Simulation summary

According to r2SCAN + spin-orbit coupling, KAlSiS4 in I-4 has a VB spin splitting of 0.00 meV and a spin splitting of the conduction band of 6 meV. According to DFT (r2SCAN), ZnSn2O5(001) surface in Cmcm (terminated by a half-occupied layer of ZnO, with O beneath, from the bulk band edges) has a CBM depth below vacuum of 5.5 eV.